Compound	Space group	Functional	Result
Al$_{2}$PdY	Cmcm	r²SCAN	distance to the convex hull 0.0 meV/atom; cohesion energy 4.69 eV/atom; density of states at the Fermi level 0.41 per eV per atom; band value of the electronic specific heat coefficient 3.88 mJ/(mol K²); calculated density 5.44 g/cm3
SnCu$_{6}$Pd	P$\bar{6}$m2	r²SCAN	distance to the convex hull 96 meV/atom; cohesion energy 3.87 eV/atom; density of states at the Fermi level 0.26 per eV per atom; band value of the electronic specific heat coefficient 4.96 mJ/(mol K²); calculated density 9.59 g/cm3; DFT+SOC formation energy -0.028 eV/atom
Mn$_{8}$Mo$_{3}$Nb	P3m1	r²SCAN	distance to the convex hull 86 meV/atom; cohesion energy 4.04 eV/atom; density of states at the Fermi level 0.53 per eV per atom; band value of the electronic specific heat coefficient 15.1 mJ/(mol K²); calculated density 8.16 g/cm3
Sc2Cu2Ag	P4/mbm	r²SCAN	distance to the convex hull 32 meV/atom; cohesion energy 3.98 eV/atom; density of states at the Fermi level 0.75 per eV per atom; band value of the electronic specific heat coefficient 8.80 mJ/(mol K²); calculated density 6.28 g/cm3
Y2Zn2In	P4/mbm	r²SCAN	distance to the convex hull 12 meV/atom; cohesion energy 3.23 eV/atom; density of states at the Fermi level 0.69 per eV per atom; band value of the electronic specific heat coefficient 8.15 mJ/(mol K²); calculated density 6.20 g/cm3
YAg6Zn6	Immm	r²SCAN	distance to the convex hull 4 meV/atom; cohesion energy 2.49 eV/atom; density of states at the Fermi level 0.35 per eV per atom; band value of the electronic specific heat coefficient 10.8 mJ/(mol K²); calculated density 8.70 g/cm3
InSr$_{2}$Si$_{2}$	P4/mbm	r²SCAN	distance to the convex hull 95 meV/atom; cohesion energy 3.50 eV/atom; density of states at the Fermi level 0.36 per eV per atom; band value of the electronic specific heat coefficient 4.20 mJ/(mol K²); calculated density 4.33 g/cm3
Al$_{2}$Zr$_{9}$Sc	P4/mmm	r²SCAN	distance to the convex hull 39 meV/atom; cohesion energy 5.37 eV/atom; density of states at the Fermi level 1.04 per eV per atom; band value of the electronic specific heat coefficient 29.5 mJ/(mol K²); calculated density 5.83 g/cm3
V5As4	I4/m	r²SCAN	distance to the convex hull 36 meV/atom; cohesion energy 4.47 eV/atom; density of states at the Fermi level 0.49 per eV per atom; band value of the electronic specific heat coefficient 10.35 mJ/(mol K²); calculated density 6.59 g/cm3
Ni$_{4}$TmP$_{2}$	P4$_{2}$/mnm	r²SCAN	distance to the convex hull 0.0 meV/atom; density of states at the Fermi level 0.68 per eV per atom; band value of the electronic specific heat coefficient 11.20 mJ/(mol K²); calculated density 8.85 g/cm3
Zn$_{3}$Ag$_{4}$MgCa$_{2}$	P$\bar{4}$m2	r²SCAN	distance to the convex hull 53 meV/atom; cohesion energy 2.38 eV/atom; density of states at the Fermi level 0.41 per eV per atom; band value of the electronic specific heat coefficient 9.6 mJ/(mol K²); calculated density 5.84 g/cm3
Ru$_{5}$Hf$_{4}$Mg	P4/mmm	r²SCAN	distance to the convex hull 27 meV/atom; cohesion energy 6.56 eV/atom; density of states at the Fermi level 0.36 per eV per atom; band value of the electronic specific heat coefficient 8.6 mJ/(mol K²); calculated density 12.5 g/cm3; DFT+SOC formation energy -0.704 eV/atom
Fe2Ni2Pd2Pt	C2/m	r²SCAN	distance to the convex hull 79 meV/atom; cohesion energy 4.77 eV/atom; density of states at the Fermi level 0.71 per eV per atom; band value of the electronic specific heat coefficient 11.69 mJ/(mol K²); calculated density 11.53 g/cm3; DFT+SOC formation energy -0.124 eV/atom
RhY$_{6}$Te$_{5}$	C2/m	r2SCAN+rVV10	distance to the convex hull 0.0 meV/atom; cohesion energy 5.19 eV/atom; density of states at the Fermi level 0.47 per eV per atom; band value of the electronic specific heat coefficient 13.4 mJ/(mol K²); calculated density 6.10 g/cm3; DFT+SOC formation energy -1.479 eV/atom
Al$_{2}$Ag$_{3}$Y	Cmmm	r²SCAN	distance to the convex hull 16 meV/atom; cohesion energy 3.64 eV/atom; density of states at the Fermi level 0.37 per eV per atom; band value of the electronic specific heat coefficient 5.22 mJ/(mol K²); calculated density 6.81 g/cm3
Hf5MnSb2	I4/mcm	r²SCAN	distance to the convex hull 5 meV/atom; cohesion energy 5.47 eV/atom; density of states at the Fermi level 0.75 per eV per atom; band value of the electronic specific heat coefficient 14.16 mJ/(mol K²); calculated density 11.95 g/cm3; DFT+SOC formation energy -0.455 eV/atom
TiRuPtGa	I-4m2	r²SCAN	distance to the convex hull 0.0 meV/atom; cohesion energy 5.69 eV/atom; density of states at the Fermi level 0.26 per eV per atom; band value of the electronic specific heat coefficient 2.40 mJ/(mol K²); calculated density 11.92 g/cm3; DFT+SOC formation energy -0.810 eV/atom
ZnAu$_{3}$Pd$_{6}$	P2$_{1}$/m	r²SCAN	distance to the convex hull 14 meV/atom; cohesion energy 3.83 eV/atom; density of states at the Fermi level 0.67 per eV per atom; band value of the electronic specific heat coefficient 15.7 mJ/(mol K²); calculated density 13.86 g/cm3; DFT+SOC formation energy -0.203 eV/atom
Pt$_{4}$BaB	P6/mmm	r²SCAN	distance to the convex hull 0.0 meV/atom; cohesion energy 5.81 eV/atom; density of states at the Fermi level 0.38 per eV per atom; band value of the electronic specific heat coefficient 5.40 mJ/(mol K²); calculated density 14.8 g/cm3; DFT+SOC formation energy -0.615 eV/atom
GaIr$_{6}$Ti$_{5}$	Immm	r²SCAN	distance to the convex hull 4 meV/atom; cohesion energy 6.68 eV/atom; density of states at the Fermi level 0.50 per eV per atom; band value of the electronic specific heat coefficient 14.3 mJ/(mol K²); calculated density 13.79 g/cm3; DFT+SOC formation energy -0.912 eV/atom
Rh$_{4}$Mn$_{3}$Ta	P4/mmm	r²SCAN	distance to the convex hull 0.0 meV/atom; cohesion energy 5.50 eV/atom; density of states at the Fermi level 0.21 per eV per atom; band value of the electronic specific heat coefficient 3.84 mJ/(mol K²); calculated density 10.79 g/cm3; DFT+SOC formation energy -0.575 eV/atom
InNb$_{2}$Ti	P4/mmm	r²SCAN	distance to the convex hull 27 meV/atom; cohesion energy 5.10 eV/atom; density of states at the Fermi level 1.06 per eV per atom; band value of the electronic specific heat coefficient 10.04 mJ/(mol K²); calculated density 7.89 g/cm3
Ti$_{4}$La$_{3}$O$_{12}$	Amm2	r2SCAN+U	distance to the convex hull 35 meV/atom; density of states at the Fermi level 0.17 per eV per atom; band value of the electronic specific heat coefficient 7.8 mJ/(mol K²); calculated density 5.62 g/cm3
Sn$_{2}$Au$_{3}$La	Immm	r²SCAN	distance to the convex hull 39 meV/atom; cohesion energy 3.99 eV/atom; density of states at the Fermi level 0.33 per eV per atom; band value of the electronic specific heat coefficient 4.68 mJ/(mol K²); calculated density 11.38 g/cm3; DFT+SOC formation energy -0.543 eV/atom